Compound, Space group, Method, Remark, Result
BaMnBeP2, P42/mmc, r2SCAN, -, conventional cell volume (Z = 2) 196.9 Å³
CaMg2Te3, Immm, vdW-DF, -, unit-cell volume (Z = 2) 363.1 Å³; volume per atom 30.26 Å³
Zr4Cd2O, P-1, SevenNet-0 (machine-learned potential), doubtful: it relaxed to a cell whose proportions differ from the given one's by over 8%, cell volume 143.3 Å³; number of atoms in the cell 7; volume per atom 20.46 Å³
hexagonal Y₃RhAgPdGa₃, #174, CHGNet 0.3.0 (machine-learned potential), -, conventional cell volume 184.1 Å³; number of formula units Z 1
NiPt, I41/amd, EAM (force field), -, unit-cell volume (Z = 4) 101.1 Å³; volume per atom 12.64 Å³
tetragonal Li₆PdBr₆Cl₂, #139, r2SCAN, -, unit cell volume 630.6 Å³; number of atoms in the cell 30
monoclinic SrAg₂GaSn, #5, r2SCAN+D3(BJ)-ATM, -, cell volume V 231.9 Å³; number of atoms in the cell 10
orthorhombic BaSn, #63, PBE, -, unit cell volume (Z = 4) 322.6 Å³
tetragonal Nb₃Te₂, #139, r2SCAN+D3(BJ), -, conventional cell volume (10 atoms) 221.9 Å³
1T-niobium disulfide, -, r2SCAN+rVV10, -, conventional cell volume 58.19 Å³; number of atoms in the cell 3
tetragonal LaInN₂, #123, PET-OMat-S (machine-learned potential), -, unit-cell volume 65.40 Å³; number of atoms in the cell 4
tetragonal SrFe₂Se₄, #97, r2SCAN, -, unit cell volume (14 atoms) 365.7 Å³